First-principles data

Ta3NbW2Cu2 [Pmm2] by r²SCAN => conventional cell volume 127.5 Å³, number of atoms in the cell 8
AlBN2 [I-42d] by r²SCAN => conventional cell volume (Z = 4) 127.4 Å³